{"formula": "pyrochlore AlF3", "xc": "r²SCAN", "density [g/cm³]": 2.49, "energy above competing phases [meV/atom]": 20, "cohesive energy [eV/atom]": 5.41, "experimental value": "AlF3 (R-3c): cohesive energy 5.35 eV per atom (heats of formation); AlF3 (trigonal, R-3c): density 3.1 g/cm³"}
{"formula": "amorphous Hf2Si2O5N2", "case": "Ge on Si's site, mean over sites", "xc": "HSE", "remark": "this method failed its lab check in oxides; a learned potential made the glass", "transition level above valence band (0/-1) [eV]": 3.77, "transition level below conduction band (0/-1) [eV]": 0.62, "transition level above valence band (-1/-2) [eV]": 2.60, "transition level below conduction band (-1/-2) [eV]": 1.79, "transition level above valence band (0/-2) [eV]": 3.18, "transition level below conduction band (0/-2) [eV]": 1.20}
{"formula": "Pu6UO12", "sg": "R-3", "xc": "r²SCAN", "site moments (U) [μB]": 1.05, "site moments (Pu) [μB]": 4.19}
{"formula": "V2Hf6Sr4Ba3As2O17", "sg": "I4/mmm", "xc": "r²SCAN", "shear modulus [GPa]": 86, "Young's modulus [GPa]": 214}
{"formula": "Bi2OSe2", "sg": "P4/nmm", "case": "(100) surface, ending in Bi2OSe2 over Bi2OSe2, from the bulk band edges", "xc": "HSE", "surface ionization energy [eV]": 5.18}
{"formula": "BiF3", "sg": "Cmcm", "xc": "TASK", "calculated band gap [eV]": 6.75}
{"formula": "Co2Zr5Ge", "sg": "I4/mcm", "xc": "r²SCAN", "electrons per atom (filled shells, Zr 4d)": 3.1, "band centre from the Fermi level (filled shells, Zr 4d) [eV]": -1.88, "electrons per atom (filled shells, Co 3d)": 7.9, "band centre from the Fermi level (filled shells, Co 3d) [eV]": -1.96, "electrons per atom (filled shells, Ge 4s)": 1.4, "band centre from the Fermi level (filled shells, Ge 4s) [eV]": -8.98}
{"formula": "melt-quenched amorphous hafnium silicon oxynitride (Hf0.84Si0.16O1.15N0.567)", "xc": "r²SCAN with HSE06's shift", "remark": "a learned potential made the glass", "calculated Tauc gap [eV]": 3.817, "refractive index at 633 nm": 2.249}
{"formula": "Zn3IrSr3", "sg": "C2/m", "xc": "r²SCAN", "elastic constant (C11) [GPa]": 44.7, "elastic constant (C12) [GPa]": 25.0, "elastic constant (C13) [GPa]": 21.0, "elastic constant (C22) [GPa]": 57.3, "elastic constant (C23) [GPa]": 35.3, "elastic constant (C33) [GPa]": 67.7}
{"formula": "ZrNi6Al", "sg": "P4/mmm", "xc": "HSE", "density of states within about 0.4 eV of the Fermi level [states/eV per atom]": 0.484}
{"formula": "CdSnSb2", "sg": "I-42d", "xc": "r²SCAN", "volume [Å³ per atom]": 35.0}
{"formula": "orthorhombic Ca3AsN", "xc": "r²SCAN", "rms displacement along one axis (N, 0 K) [pm]": 5.7, "rms displacement along one axis (N, 300 K) [pm]": 8.0, "rms displacement along one axis (Ca, 0 K) [pm]": 5.4, "rms displacement along one axis (Ca, 300 K) [pm]": 11.2, "rms displacement along one axis (As, 0 K) [pm]": 4.7, "rms displacement along one axis (As, 300 K) [pm]": 10.4}
{"formula": "Ca2SrAs2", "sg": "P-3m1", "case": "at 300 K", "xc": "r²SCAN+rVV10", "cubic forces at classical thermal displacements percent of harmonic": 18, "four phonon percent of heat carrying phonons scattering": 9, "tunnelling percent of conductivity": 2}
{"formula": "GaRb4Br5", "sg": "I4", "xc": "GGA-PBEsol", "lowest optical phonon at the zone centre (negative if imaginary) [cm⁻¹]": 38.00, "mean electronic relative permittivity": 3.020, "long-wavelength refractive index (mean over directions)": 1.738, "birefringence (extraordinary less ordinary index)": -0.008}
{"formula": "MoNbSr2O6", "sg": "C2/m", "xc": "r²SCAN+U shifted to the HSE06 gap", "refractive index at long wavelengths": 2.40, "electronic permittivity": 5.75, "refractive index at 589 nm": 2.82, "birefringence at long wavelengths": 0.058, "birefringence at 589 nm": 0.147, "onset of direct absorption at 1 per μm [eV]": 2.41}
{"formula": "Al5InAs3P3", "sg": "P3m1", "case": "at 6 GPa", "xc": "HSE", "volume [Å³ per atom]": 21.0}
{"formula": "PdRh2Mg3", "sg": "Cmmm", "xc": "r²SCAN", "elastic constant (C44) [GPa]": 74.6, "elastic constant (C55) [GPa]": 74.5, "elastic constant (C66) [GPa]": 50.6}
{"formula": "ZnNi3Ti2", "sg": "P4/mmm", "xc": "r²SCAN", "electrons per atom (filled shells, Ti 3d)": 2.9, "band centre from the Fermi level (filled shells, Ti 3d) [eV]": -2.47, "electrons per atom (filled shells, Ni 3d)": 8.8, "band centre from the Fermi level (filled shells, Ni 3d) [eV]": -2.46, "electrons per atom (filled shells, Zn 3d)": 10, "band centre from the Fermi level (filled shells, Zn 3d) [eV]": -7.53}
{"formula": "FeN", "sg": "F-43m", "xc": "the RPA on a second structure type (on r²SCAN's orbitals)", "relative energy of the rock-salt form by the RPA [meV per atom]": 125, "absolute RPA energy difference from the rock-salt form [meV per atom]": 125}
{"formula": "Pt3S2Se4", "sg": "P3m1", "xc": "r²SCAN+rVV10", "lowest optical phonon at the zone centre (negative if imaginary) [cm⁻¹]": 25.98}
{"formula": "Y2La2Ge2O", "sg": "I4/mmm", "xc": "mBEEF", "density of states within about 0.2 eV of the Fermi level [states/eV per atom]": 0.953}
{"formula": "Zn6CaSi2", "sg": "P4/mmm", "xc": "r²SCAN", "remark": "metallic, and in good metals electrons carry most of the heat", "bulk over shear modulus": 2.94, "longitudinal sound speed [km/s]": 4.61, "transverse sound speed [km/s]": 2.23, "mean sound speed [km/s]": 2.51, "Debye temperature [K]": 295, "minimum lattice thermal conductivity [W/(m K)]": 0.79}
{"formula": "Ag3BiCd2O6", "sg": "C2/m", "case": "Ag on Cd's site", "xc": "r²SCAN with HSE06 band edges", "unpaired electrons (charge 0)": 1}
{"formula": "InCa (111)", "sg": "Pm-3m", "case": "In-terminated, with Ca beneath", "xc": "r²SCAN", "work function [eV]": 4.02}
{"formula": "Pd3Co5 (11-20)", "sg": "P3m1", "case": "3.9 Å film", "xc": "HSE", "calculated band gap [eV]": 0.00}
{"formula": "Tl2MgBaCl6", "sg": "R-3", "xc": "GGA-PBEsol", "volume [Å³ per atom]": 30.0}
{"formula": "Ni4AgSn2Sb", "sg": "I4/mmm", "xc": "r²SCAN+rVV10", "energy of formation [eV per atom]": 0.24}
{"formula": "GaAsO4", "sg": "Cmcm", "xc": "r²SCAN+rVV10", "shear modulus [GPa]": 67, "Young's modulus [GPa]": 167}
{"formula": "Gd3Cu3Sb4", "sg": "I-43d", "xc": "r²SCAN", "volume [Å³ per atom]": 22.2}
{"formula": "Ta3Ti", "sg": "Fm-3m", "xc": "r²SCAN", "largest atomic moment [μB]": 0.74, "magnetisation [T]": 0.19, "size of the spin polarisation at Fermi level [%]": 3, "lead of parallel spins over the best other order [meV per magnetic atom]": 30}
{"formula": "FeHP2O7", "sg": "P21/c", "xc": "r²SCAN+U", "electrons per atom (filled shells, Fe 3d)": 5.6, "band centre from the valence band top (filled shells, Fe 3d) [eV]": -5.64, "electrons per atom (filled shells, H 1s)": 0.3, "band centre from the valence band top (filled shells, H 1s) [eV]": -7.33, "electrons per atom (filled shells, P 3p)": 1.1, "band centre from the valence band top (filled shells, P 3p) [eV]": -5.43}
{"formula": "Zn4ScGd", "sg": "P6/mmm", "xc": "r²SCAN", "width of hyperbolic range [eV]": 0.00, "mean interband ε2 from 800 to 2500 nm": 30}